formula	symmetry	method	remark	total moment μ_tot [μB per formula unit]
SrTm4C2O3	R-3m, no. 166	r2SCAN meta-GGA	4f moments left out	0.00
ZnAl3ZrN5	P63mc, no. 186	r2SCAN meta-GGA	-	0.00
Mn2CoPt2Ni	P4mm, no. 99	DFT (PBEsol)	not the ground state	10.50
KDyO2	R-3m, no. 166	PBEsol+SOC	other calculations of this phase find no net moment	4.91
Cd2MnZnTe4	Cm, no. 8	HSEsol	another spin order may be lower	5.00
Hg2Te2O7	Imm2, no. 44	r²SCANh	-	0.00
AgNbO3	Cmcm	r²SCAN+rVV10	-	0.00
OsReAsS3	P21, no. 4	r²SCAN+rVV10	-	0.00
L10 FePt	P4/mmm	DFT-LDA	-	3.06
Lu2AgF7	Cmc21, no. 36	r2SCAN meta-GGA	-	0.00
Tb3Rh7Si4	C2/m	r2SCAN meta-GGA	4f moments left out	0.00
MgTi2Co4Be	P4/mmm, no. 123	DFT (PBE)	-	0.00